Computed values

DFT (LDA) run on FePdB2 (Imma), no spin (remark: doubtful: it includes the strain energy of another functional's geometry) finished: energy difference E − E(FM start) = 9.65 meV per Fe atom